Simulation summary

## non-crystalline Ge47Se40Te13
r2SCAN with HSE06's shift results
remark: a learned potential made the glass
n(1550 nm): 3.782